1. monoclinic ZrTiSe3 (#12): r2SCAN + SOC m_orb(Ti) for M ∥ b -0.020 Bohr magnetons
2. amorphous Zr-Sr-Al-La-O-N (cation ratio Zr:Sr:Al:La = 45:33:17:5, N/(N+O) = 0.38): r2SCAN+rVV10 (remark: a learned potential made the glass) isochoric specific heat capacity from harmonic phonons at 500 K 0.511 kJ/(kg K), isochoric specific heat capacity from harmonic phonons at 600 K 0.527 kJ/(kg K)
3. Fd-3m LaRh2(100) deposited on Pnma PtSi(011): r2SCAN+rVV10 work of separation 3.41 J/m^2, closest atomic contact across the interface 2.28 angstrom, Φ(film) − Φ(substrate) -1.76 eV
4. orthorhombic Hg3Ag (#65): PET-OMat-S (machine-learned potential) mean atomic volume 24.0 Å3/atom